[DFT-r2SCAN] hexagonal Ta6CrGa2 in P-62m: abs. cross section per particle volume (small sphere in water, 400–700 nm) = 12 μm²/μm³, abs. cross section per particle volume (small sphere in water, 700–1350 nm) = 4.2 μm²/μm³